Simulation summary

1. InCd2Sc3 (P4/mmm, tetragonal): r2SCAN volume of the unit cell (Z = 1) 132.3 Å³
2. Ag2MoO4 (Fd-3m): r²SCAN+rVV10 volume of the unit cell (Z = 8) 789.0 Å³
3. CoSrGe2O6 (C2/c, monoclinic): r²SCAN+U volume of the unit cell (40 atoms) 504.4 Å³
4. Zr3SnPb2O9 (P4/mmm, tetragonal): MACE-MPA-0 (machine-learned potential) volume of the unit cell (15 atoms) 222.3 Å³
5. Cd3Mg2S4Te (R3m): PBEsol volume of the unit cell (hexagonal axes) 770.1 Å³, number of atoms in the cell 30, volume per atom 25.67 Å³
6. Ta3P4 (Immm, orthorhombic): MS-PBEl volume of the unit cell 214.5 Å³, number of atoms in the cell 14
7. Pb3SnSe4 (Pm-3m, cubic): PBE volume of the unit cell 236.4 Å³, number of formula units Z 1
8. Al8CuTi2 (P4/mmm, tetragonal): vdW-DF3-opt2 volume of the unit cell (Z = 1) 172.0 Å³
9. AlIn3O6 (R3, rhombohedral): PBEsol volume of the unit cell (hexagonal axes, 30 atoms) 347.0 Å³
10. PtNi3Sc2 (R-3m, rhombohedral): SevenNet-l3i5 (machine-learned potential) volume of the unit cell (hexagonal axes) 264.2 Å³, number of atoms in the cell 18
11. Pb3HfZrRuO9 (P3m1): PBEsol volume of the unit cell 202.3 Å³, number of atoms in the cell 15
12. Heusler Co2MnSb (Fm-3m): PET-OMat-S (machine-learned potential) volume of the unit cell (16 atoms) 216.6 Å³, volume per atom 13.54 Å³
13. Zr4AsN3 (Pm-3m, cubic): PET-OMAD-S (machine-learned potential) volume of the unit cell (Z = 1) 112.3 Å³
14. SiGe (Cm, monoclinic): PET-MAD-S 1.6 (machine-learned potential) volume of the unit cell 256.8 Å³, number of formula units Z 6, volume per atom 21.40 Å³
15. Cd2SbO2(PO4) (Cmc21): r2SCAN volume of the unit cell 546.0 Å³, number of formula units Z 4, volume per atom 13.65 Å³
16. VTa2Te6 (C2/m, monoclinic): r²SCAN+rVV10 volume of the unit cell 495.7 Å³, number of atoms in the cell 18
17. cubic pyrochlore Ta2Ca2O7: revTPSS volume of the unit cell 1153 Å³, number of atoms in the cell 88
18. NbTa2CN2 (P3m1, trigonal): PET-OMat-S (machine-learned potential) volume of the unit cell (6 atoms) 67.16 Å³
19. CaMgTi2O6 (I-42m): PBEsol volume of the unit cell (20 atoms) 212.6 Å³
20. Er3Co13C2 (P6/mmm): PBE volume of the unit cell (Z = 1) 224.6 Å³, volume per atom 12.48 Å³
21. Sr4Pb4S4TeSe3 (R3m): HSE06 volume of the unit cell (hexagonal axes) 1414 Å³, number of atoms in the cell 48
22. V3Si4As2 (C222): PBEsol volume of the unit cell (18 atoms) 237.0 Å³
23. Al2SiS (I-42d, tetragonal): LDA volume of the unit cell (16 atoms) 336.3 Å³
24. VPaO5 (Pma2, orthorhombic): r²SCAN+U volume of the unit cell 188.7 Å³, number of formula units Z 2
25. Al2TeS (P4/mmm, tetragonal): PET-OMat-S (machine-learned potential) volume of the unit cell 87.22 Å³, number of atoms in the cell 4, volume per atom 21.81 Å³
26. AlNiCo (F-43m, cubic): r2SCAN volume of the unit cell 163.1 Å³, number of atoms in the cell 12
27. Ga2CdS2Se2 (P1, triclinic): HSE06 volume of the unit cell 173.3 Å³, number of formula units Z 1
28. RhCuO2 (I41/amd, tetragonal): PBE volume of the unit cell 347.6 Å³, number of formula units Z 8
29. wurtzite InN (P63mc, hexagonal): rev-vdW-DF2 volume of the unit cell 64.61 Å³, number of atoms in the cell 4
30. Ag4SiGeTe6 (Cm, monoclinic): r2SCAN volume of the unit cell 743.3 Å³, number of atoms in the cell 24
31. KNa4Cl5 (R-3m): LDA volume of the unit cell (hexagonal axes, 30 atoms) 663.7 Å³
32. La2Ni3AuAs4 (P-4m2): r2SCAN volume of the unit cell (10 atoms) 180.9 Å³